Computed values

[r2SCAN meta-GGA] NdNiSi2 (space group Cmcm) (remark: 4f levels left out): calculated band gap = 0.00 eV
[r2SCAN meta-GGA] monoclinic Au2 La8 Si1 (space group C2/m): resistivity times mean free path along worst axis = 30.2 ×10⁻¹⁶ Ω m²
[r2SCAN meta-GGA] ZrTi2N3 (space group P-3m1), Hf substituting for Zr, 1 in 8: substitution energy = 0.00 eV
[r2SCAN meta-GGA] tetragonal Ge2 Pt2 Tb1 (space group P4/nmm): electrons per atom (filled shells, Ge 4p) = 2.9, band centre from the Fermi level (filled shells, Ge 4p) = -4.22 eV
[SevenNet-0 (machine-learned potential)] monoclinic Al2 Br1 Cu1 Se3 (space group Cm): volume = 25.2 Å³/atom
[HSE06 hybrid DFT] rutile tin dioxide, carbon replacing oxygen (C_O) (remark: C_O(+4) may not be converged; the host may rearrange around C_O(+4)): transition level above valence band (+4/+2) = 1.46 eV, transition level below conduction band (+4/+2) = 1.38 eV
[r2SCAN meta-GGA] triclinic Ag2 F8 Hf1 K1 (space group P1̄): largest spin moment within a sphere = 0.30 μB
[r2SCAN + spin-orbit coupling] rhombohedral Co9 La1 Zr2 (space group R3̄m): magnetic anisotropy constant = 0.54 MJ/m³, magnetic anisotropy energy = 0.064 meV per magnetic atom, magnetic anisotropy field = 1.7 T, magnetic hardness parameter = 1.03, bound on the energy product = 129 kJ/m³, spin magnetisation = 0.81 T